Simulation summary

According to r2SCAN+U, Co3(C2O4)(SeO3)2 [C2/m] has a magnetic moment of 0.00 μ_B/atom.

At the DFT-r2SCAN level, monoclinic Au3 Sn2 Ti4 [C2/m] shows a magnitude of the Ti spin magnetic moment with spin-orbit coupling of 1.02 μ_B.

At the DFT-r2SCAN level, antiperovskite Dy3AlC shows an electronic DOS at the Fermi energy of 0.12 per eV per atom.

According to r2SCAN+U, monoclinic Ca1 O12 P3 V2 [C2] has a single-crystal elastic constant C44 of 46.1 GPa, a single-crystal elastic constant C55 of 57.9 GPa, a single-crystal elastic constant C66 of 62.4 GPa, a single-crystal elastic constant C15 of 5.3 GPa, a single-crystal elastic constant C25 of -4.4 GPa and a single-crystal elastic constant C35 of 2.6 GPa.

According to r2SCAN+U, Cu3BrF4 [P-1] has an E_above_hull of 87 meV atom⁻¹ and a density of 5.00 g/cm3.

According to DFT-HSE06, the (111) orthorhombic Cu2 Ge1 S2 Se2 Zn1 surface [Fmm2] (terminated by a half layer of Zn, with Se beneath, from the bulk band edges) has a surface IP of 5.22 eV.

At the r2SCAN+rVV10 level, Rb2Ge2S5 [C2/c] shows a bulk modulus K of 17 GPa.

According to DFT-r2SCAN, a disordered solid solution of Hf0.375Zr0.625O2 [Pbca] has an E_form of -3.75 eV atom⁻¹.

At the DFT-r2SCAN level, Cr on the Mn site (Cr_Mn) in orthorhombic B1 Mn1 [Cmcm] (on 1 of 12 sublattice sites) shows a N(E) within ~0.4 eV of EF of 0.381 states/eV per atom, a spin polarization near EF of 15.80 %, a cell spin magnetic moment of 24.13 μ_B and a highest spin moment of any atom of 2.359 μ_B.

According to RPBE, the (101) orthorhombic Ce1 Cu1 Ni1 surface [Pnma] (remark: relaxed again to a volume 10% larger than its try's) has a N adsorption energy (RPBE) of -1.42 eV.

At the DFT-r2SCAN level, a neutral Ge monovacancy (V_Ge) in tetragonal Au1 Ba1 Ge2 In1 [I4mm] (cell size N_atoms = 25) shows an average outward breathing displacement of the defect's nearest neighbours of 0.075 Å and a maximum host-atom displacement of 0.180 Å.

According to DFT-r2SCAN, Co4NiPtAl6 [C2/m] has an average volume per atom of 12.1 A^3/atom.

At the DFT-r2SCAN level, monoclinic Ag2 Bi2 Na3 Rb1 [Pm] (remark: doubtful) shows a static dielectric constant κ of 19.4.

At the DFT-r2SCAN level, tetragonal Ag1 As1 Sr1 [I4_1md] shows a G_VRH of 25.47 GPa, a Young's modulus (Voigt–Reuss–Hill average) of 66.36 GPa, an energy relative to the P-6m2 phase of 19.33 meV atom⁻¹, a νH of 0.303, a longitudinal sound speed in the polycrystalline material of 3.917 km s⁻¹ and a transverse elastic wave velocity in the polycrystal of 2.084 km s⁻¹.

According to HSE06 + spin-orbit coupling, holes in tetragonal B2 Cd1 H8 [P4_2nm] has a thermoelectric power (TEP) at 300 K with doping of 1e+18 per cubic centimetre of 646 μV K⁻¹, a thermoelectric power (TEP) at 300 K with doping of 1e+19 per cubic centimetre of 449 μV K⁻¹, a thermoelectric power (TEP) at 300 K with doping of 1e+20 per cubic centimetre of 262 μV K⁻¹ and a thermoelectric power (TEP) at 300 K with doping of 1e+21 per cubic centimetre of 131 μV K⁻¹.

At the r2SCAN+U shifted to the HSE06 gap level, farringtonite-type MgCo2(PO4)2 shows an absorption threshold for vertical transitions at α = 1 μm⁻¹ of 4.95 eV, a theoretical offset of the absorption onset above the band gap of 0.01 eV, an absorption threshold for vertical transitions at α = 10 μm⁻¹ of 6.38 eV, an α_dir(589 nm) of 0.00 per μm and a maximum theoretical PV efficiency for a 0.5-micrometer-thick absorber (direct absorption only) of 0.0 %.

According to DFT-r2SCAN, orthorhombic B2 Os1 W2 [Pnnm] has a single-crystal elastic constant C11 of 564 GPa, a single-crystal elastic constant C12 of 233 GPa, a single-crystal elastic constant C13 of 277 GPa, a single-crystal elastic constant C22 of 622 GPa, a single-crystal elastic constant C23 of 263 GPa and a single-crystal elastic constant C33 of 554 GPa.

At the PBEsol+SOC level, tetragonal Co2 Ta1 [I4/mmm] shows a N(E) within ~0.2 eV of EF of 1.790 states/eV per atom, a highest spin moment of any atom of 1.062 μ_B and a maximum absolute m_orb over all atomic sites of 0.087 μ_B.

At the rVV10 level, trigonal H2 Pb1 S2 [P-3m1] shows a G_VRH of 7.00 GPa, a Young's modulus (Voigt–Reuss–Hill average) of 18.82 GPa, a C11 of 35.79 GPa, a C12 of 23.08 GPa and a C13 of 13.87 GPa.

According to DFT-r2SCAN, tetragonal Ba1 Ca1 Mo2 O8 [I-4] (remark: doubtful) has an electron effective mass of 2.43 m_e.

At the r2SCAN+U level, tetragonal Cr1 F1 Mo1 O4 [P4/nmm] shows an electron effective mass of 2.20 m_e.

At the r2SCAN+U+rVV10 level, α-CuV2O6 shows a modulus of elasticity in shear of 50 GPa and a Young's modulus E of 129 GPa.

According to DFT-r2SCAN, triclinic C1 Ga3 [P-1] has an average volume per atom of 16.9 A^3/atom.

According to r2SCAN + spin-orbit coupling, holes in stannite Cu2ZnGeSe4 (remark: The undoped crystal's own electrons and holes change the coefficient by 10 μV/K or more up to 10¹⁹ per cm³ at 300 K, up to 10²⁰ at 600 K and up to 10²⁰ at 900 K, and the second set's often at heavier doping and lower temperature too. Those values, of which some even have their sign reversed, hang on the gap, and on giving electrons and holes the same relaxation time. r2SCAN usually makes a gap too narrow. HSE06 gives these bands a gap of 0.73 eV) has a thermoelectric power (TEP) at 300 K with doping of 1e+18 per cubic centimetre of 2 μV K⁻¹, a thermoelectric power (TEP) at 300 K with doping of 1e+19 per cubic centimetre of 281 μV K⁻¹, a thermoelectric power (TEP) at 300 K with doping of 1e+20 per cubic centimetre of 151 μV K⁻¹ and a thermoelectric power (TEP) at 300 K with doping of 1e+21 per cubic centimetre of 58 μV K⁻¹.